Computed values

| formula | symmetry | theory | result |
|---|---|---|---|
| cadmium(II) telluride (CdTe) | No. 194 | PET-MAD-S 1.6 (machine-learned potential) | conventional cell volume 114.3 Å³; number of atoms in the cell 4; volume per atom 28.58 Å³ |
| CsBiF4 | No. 4 | rev-vdW-DF2 | unit cell volume 250.7 Å³; number of atoms in the cell 12 |
| rubidium lead trifluoride (RbPbF3) | No. 33 | r2SCAN | cell volume 409.4 Å³; number of atoms in the cell 20 |
| B1 cadmium(II) selenide | - | PBE+D3 | volume of the conventional unit cell (Z = 4) 184.2 Å³ |
| Na4GeO3(O2) | P-1 | r2SCAN | unit cell volume 272.8 Å³; number of atoms in the cell 20 |
| K2LiScP2 | No. 115 | HSEsol | unit cell volume (Z = 1) 143.9 Å³ |
| defect chalcopyrite HgAl2Te4 | - | r²SCAN+rVV10 | unit-cell volume 451.6 Å³; number of formula units Z 2 |
| rock-salt lutetium monosulfide | No. 225 | PBE | conventional cell volume (8 atoms) 155.5 Å³ |
| Zr3C2 | R-3c | r2SCAN | volume of the unit cell (hexagonal axes) 464.7 Å³; number of atoms in the cell 30 |
| MgZn5SSe5 | Pm | SevenNet-l3i5+D3(BJ) (machine-learned potential) | unit cell volume 271.9 Å³; number of formula units Z 1 |
| cubic perovskite AlBiO3 | No. 221 | r2SCAN | conventional cell volume 53.03 Å³; number of atoms in the cell 5; volume per atom 10.61 Å³ |
| Zn2BeO3 | No. 44 | r2SCAN | volume of the conventional unit cell (12 atoms) 119.3 Å³; volume per atom 9.940 Å³ |
| Tc5Co2 | No. 166 | r2SCAN | cell volume (hexagonal axes) 286.4 Å³; number of formula units Z 3 |
| HgTeS3 | No. 4 | r2SCAN | cell volume (Z = 2) 273.5 Å³ |
| Cu2BeSiTe4 | No. 121 | r2SCAN | unit cell volume (Z = 2) 401.8 Å³ |
| Tl7AgSn8P8S32 | No. 1 | HSEsol | unit cell volume (Z = 1) 1369 Å³ |